crystal	space group	theory	result
C₄H₂₆B₁₄N₄O₂₆	No. 2	r2SCAN+rVV10	valence-band separation Ev1 − Ev2 0.02 eV
ZrRuB₄	No. 65	r2SCAN meta-GGA	zirconium electric field gradient (Vzz) 1.91 ×10²¹ V/m²; electric field gradient asymmetry η at the zirconium nucleus 0.39; absolute value of eQV_zz/h at the zirconium nucleus 8.12 MHz; highest Zr NQR frequency 2.37 MHz; ruthenium electric field gradient (Vzz) 0.70 ×10²¹ V/m²; electric field gradient asymmetry η at the ruthenium nucleus 0.12